Ge1 Mg1 Y1 (P-62m) by r²SCAN => volume 22.1 Å3/atom